Computed values

Crystal & Symmetry & Method & AFM ordering temperature (TN) [K] & T_MFA [K] & Curie-Weiss temperature θCW [K] \\
\hline
Cr1 F4 Tl1 & #15 & r²SCAN+U & 12 & 25 & -22 \\